Computed values

Mg2ZnO3 [#139] (under biaxial strain of +1.5% in the (001) plane) was studied in MS2, where its electron effective mass equals 0.29 electron masses.